formula & case & theory & one-dimensional root-mean-square displacement of tin at 298 K from dispersion-corrected r2SCAN [Å] \\
\hline
chalcopyrite zinc tin diarsenide & element: Sn & r²SCAN+rVV10, harmonic & 0.097 \\